DFT results

Sc2H2IBr3 (P3m1, No. 156) was studied in HISS, where its calculated bandgap equals 3.4 eV.
FeNi4Al (C2/m, No. 12) was studied in r2SCAN, where its calculated bandgap equals 0.0 eV.
anti-bixbyite Mg3P2 was studied in an optimally tuned hybrid, where its calculated bandgap equals 2.6 eV. Experiment gives it a band gap of 1.6 eV (approximate value).
DyCuAs2 (P4/nmm) was studied in LDA+U, where its calculated bandgap equals 0.0 eV.